{"compound": "Ti₃InN", "space_group": "Cmcm", "method": "r²SCAN", "optical absorption per unit volume of a small spherical particle in water between 400 and 700 nm [μm²/μm³]": 16, "optical absorption per unit volume of a small spherical particle in water between 700 and 1350 nm [μm²/μm³]": 5.0}
{"compound": "La4NiBi2", "space_group": "I4/mmm", "method": "r2SCAN+rVV10", "optical absorption per unit volume of a small spherical particle in water between 400 and 700 nm [μm²/μm³]": 14, "optical absorption per unit volume of a small spherical particle in water between 700 and 1350 nm [μm²/μm³]": 8.3}
{"compound": "CaAg4Au8", "space_group": "I4/mmm", "method": "r²SCAN", "optical absorption per unit volume of a small spherical particle in water between 400 and 700 nm [μm²/μm³]": 32, "optical absorption per unit volume of a small spherical particle in water between 700 and 1350 nm [μm²/μm³]": 2.6}
{"compound": "RhAu₅Zn₈", "space_group": "I4̄", "method": "r²SCAN", "optical absorption per unit volume of a small spherical particle in water between 400 and 700 nm [μm²/μm³]": 13, "optical absorption per unit volume of a small spherical particle in water between 700 and 1350 nm [μm²/μm³]": 2.4}
{"compound": "Sc₂RhGa₈", "space_group": "P4/mmm", "method": "r²SCAN", "optical absorption per unit volume of a small spherical particle in water between 400 and 700 nm [μm²/μm³]": 11, "optical absorption per unit volume of a small spherical particle in water between 700 and 1350 nm [μm²/μm³]": 4.1}
{"compound": "Sr2Pd2As", "space_group": "C2/m", "method": "r2SCAN+rVV10", "optical absorption per unit volume of a small spherical particle in water between 400 and 700 nm [μm²/μm³]": 24, "optical absorption per unit volume of a small spherical particle in water between 700 and 1350 nm [μm²/μm³]": 7.8}
{"compound": "NiAu5In4", "space_group": "C2/m", "method": "r²SCAN", "optical absorption per unit volume of a small spherical particle in water between 400 and 700 nm [μm²/μm³]": 16, "optical absorption per unit volume of a small spherical particle in water between 700 and 1350 nm [μm²/μm³]": 3.4}
{"compound": "CaIn₂Bi₂", "space_group": "I4/mmm", "method": "r2SCAN+rVV10", "optical absorption per unit volume of a small spherical particle in water between 400 and 700 nm [μm²/μm³]": 14, "optical absorption per unit volume of a small spherical particle in water between 700 and 1350 nm [μm²/μm³]": 6.4}
{"compound": "Ti₂FeGa", "space_group": "P4/mmm", "method": "r²SCAN", "optical absorption per unit volume of a small spherical particle in water between 400 and 700 nm [μm²/μm³]": 11, "optical absorption per unit volume of a small spherical particle in water between 700 and 1350 nm [μm²/μm³]": 4.5}
{"compound": "BaNi₂Al₃", "space_group": "Cmcm", "method": "r²SCAN", "optical absorption per unit volume of a small spherical particle in water between 400 and 700 nm [μm²/μm³]": 17, "optical absorption per unit volume of a small spherical particle in water between 700 and 1350 nm [μm²/μm³]": 6.3}
{"compound": "SmCu2Sn2", "space_group": "P4/nmm", "method": "r²SCAN", "optical absorption per unit volume of a small spherical particle in water between 400 and 700 nm [μm²/μm³]": 15, "optical absorption per unit volume of a small spherical particle in water between 700 and 1350 nm [μm²/μm³]": 6.7}
{"compound": "YPd₂Pt", "space_group": "P4/mmm", "method": "r²SCAN", "optical absorption per unit volume of a small spherical particle in water between 400 and 700 nm [μm²/μm³]": 9.6, "optical absorption per unit volume of a small spherical particle in water between 700 and 1350 nm [μm²/μm³]": 6.0}